DFT results

MgIr2 (P63/mmc)
functional: revTPSS
net magnetic moment: 0.00 μB per atom

rubidium actinium neptunium oxide (Rb₃AcNp₂O₉) (P3̄m1, trigonal)
functional: r²SCAN+U
net magnetic moment: 0.00 μB per atom

La₃Fe₂Ga₃ intermetallic (C2/m, monoclinic)
functional: r²SCAN
net magnetic moment: 0.44 μB per atom

FeCu3C6N6 (P-31m)
functional: PBEsol
net magnetic moment: 0.06 μB per atom

K₄TlVMo₂O₁₂ (P1̄, triclinic)
functional: r²SCAN
net magnetic moment: 0.00 μB per atom

CrAsTe (P213), (001) surface, 6.3 Å film
functional: HISS
net magnetic moment: 1.00 μB per atom

MnAg2 (P4/nmm)
functional: r²SCAN
net magnetic moment: 0.00 μB per atom

Ni₁₅Ge₄Si (P4/mmm, tetragonal)
functional: r²SCAN
net magnetic moment: 0.03 μB per atom

Ni14RhGa (Amm2)
functional: r²SCAN
net magnetic moment: 0.63 μB per atom

C₁₄H₁₈N₂Ni₂O₁₄ (P1̄, triclinic)
functional: r²SCAN+U+rVV10
net magnetic moment: 0.00 μB per atom

CsSi₃BP₄ (P1, triclinic)
functional: vdW-DF-cx
net magnetic moment: 0.00 μB per atom

beryllium phosphide (BeP₂) (I4₁/amd, tetragonal)
functional: HSE06
net magnetic moment: 0.00 μB per atom

cesium europium bromide (CsEuBr₃) (Pnma, orthorhombic)
functional: r²SCAN+rVV10
net magnetic moment: 1.40 μB per atom

SrCu₂In₂ intermetallic (C2/m, monoclinic)
functional: r²SCAN
net magnetic moment: 0.00 μB per atom

V₂CrRh₉ intermetallic (P4/mmm, tetragonal)
functional: r²SCAN
net magnetic moment: 0.16 μB per atom

MnRh2Al3 (P4/mmm)
functional: BLYP
net magnetic moment: 0.27 μB per atom